Computed values

formula; symmetry; case; method; result
SbBrF2; P2_1/c; -; r²SCAN+D4; energy of formation -1.9 eV per atom
AsPO2F6; P-1; under 2 GPa pressure; PBE0-1/3; calculated band gap 9.0 eV